Task: estimate the r2SCAN with HSE06 band edges result for a vacant oxygen site in parawollastonite (CaSiO3) (space group P2_1/c) (site 4e at 0.24 0.63 0.01).
Answer: number of unpaired electrons (q = +2) 0.00, number of unpaired electrons (q = 0) 0.00 and number of unpaired electrons (q = -1) 1

Q: What does r2SCAN give for Ca2Ag3InGa4 (space group P-4m2)?
A: The ρλ along the worst axis is 18.0 ×10⁻¹⁶ Ω m².